{"compound": "Al₃As₅Ga₂", "space_group": "I4̄m2", "method": "r2SCAN+SOC", "volume of the unit cell [Å³]": 456.6, "number of atoms in the cell": 20}
{"compound": "CaIn₆MgSc₄", "space_group": "C2/m", "method": "HSE06", "volume of the conventional unit cell (Z = 2) [Å³]": 561.6, "volume per atom [Å³]": 23.40}
{"compound": "RbLiTe", "space_group": "P4/nmm", "method": "r2SCAN", "unit-cell volume (Z = 2) [Å³]": 195.5, "volume per atom [Å³]": 32.59}
{"compound": "CaCl₄Pb", "space_group": "P4/mmm", "method": "r2SCAN", "cell volume V (6 atoms) [Å³]": 161.1, "volume per atom [Å³]": 26.86}
{"compound": "Ca₅Sr₄", "space_group": "P3̄m1", "method": "r2SCAN+rVV10", "volume of the unit cell (Z = 1) [Å³]": 434.9}
{"compound": "I₄K₂NaRb", "space_group": "P2/m", "method": "r2SCAN", "unit cell volume [Å³]": 348.6, "number of formula units Z": 1}
{"compound": "AlN₃Sc₂", "space_group": "Immm", "method": "CHGNet 0.3.0+D3(BJ) (machine-learned potential)", "volume of the conventional unit cell (Z = 2) [Å³]": 121.9}
{"compound": "AsGa₃P₂", "space_group": "P3m1", "method": "MS2", "unit-cell volume [Å³]": 128.6, "number of formula units Z": 1, "volume per atom [Å³]": 21.44}